{"compound": "FeH2MnO4", "space_group": "Pmc21", "method": "PBEsol", "remark": "another spin order may be lower", "magnetic moment [μB/formula unit]": 1.06}
{"compound": "L12 Pt3Tm", "method": "r2SCAN", "remark": "4f moments left out", "magnetic moment [μB/formula unit]": 0.00}
{"compound": "Fe3Co2Pd5", "space_group": "C2/m", "method": "PBE", "remark": "another spin order may be lower", "magnetic moment [μB/formula unit]": 14.46}
{"compound": "AuBaSb", "space_group": "P63/mmc", "method": "r2SCAN", "magnetic moment [μB/formula unit]": 0.00}